According to r2SCAN, Sn₃RuBa₂ [P6̄2m] has a magnetic moment per formula unit of 0.00 μB.
At the r2SCAN+rVV10 level, BiRuNb [I4/mmm] (remark: the magnetic order is undecided) shows a magnetic moment per formula unit of 0.00 μB.
At the r2SCAN level, OsCa₃NaO₆ [R3̄c] shows a magnetic moment per formula unit of 0.00 μB.
According to r2SCAN+rVV10, Ga₂PtIrMg₃Li [P4̄m2] has a magnetic moment per formula unit of 0.00 μB.
According to r2SCAN+rVV10, Zn₂GeSiAs₄ [I4̄] has a magnetic moment per formula unit of 0.00 μB.
According to r2SCAN+rVV10, V₂Mg₂CuO₈ [P2₁/c] (remark: the magnetic order is undecided) has a magnetic moment per formula unit of 1.00 μB.
At the r2SCAN level, TlKSe [Pnma] shows a magnetic moment per formula unit of 0.00 μB.
According to r2SCAN+rVV10, RaCN₂ [I4/mcm] has a magnetic moment per formula unit of 0.00 μB.